Simulation summary

Compound, Symmetry, Case, Theory, Result
YScN2, "R-3m, #166", "(10-14)-oriented surface, top layer YScN2, then YScN2, from the bulk band edges", DFT-HSE06, surface electron affinity 2.87 eV
Cr2B3, "Cmcm, #63", start: r²SCAN, G0W0 from r2SCAN, lifetime of electrons at 2 eV by G0W0 2.9 fs; inelastic mean free path of electrons at 2 eV by G0W0 0.93 nm; lifetime of holes at 2 eV by G0W0 4.5 fs; inelastic mean free path of holes at 2 eV by G0W0 1.6 nm; inelastic mean free path of electrons at 5 eV by G0W0 0.5 nm